According to r2SCAN, with independent particles, Au1 Ga1 Zr1 (P-6m2, #187) (gap: HSE06) has a thickness for OD 3 at 193 nm of 44 nm, a film refractive index at 193 nm of 1.65 and a film k at 193 nm of 2.45.
At the r2SCAN with the gap of HSE06, with independent particles level, Ba3 F1 Ga1 H1 N3 (P-1, #2) (gap: HSE06) shows a thickness for OD 3 at 193 nm of 88 nm, a film refractive index at 193 nm of 2.11 and a film k at 193 nm of 1.19.
According to r2SCAN+rVV10, with independent particles, Bi1 C1 Hf3 (Cmcm, #63) (gap: HSE06) has a thickness for OD 3 at 193 nm of 49 nm, a film refractive index at 193 nm of 1.98 and a film k at 193 nm of 2.17.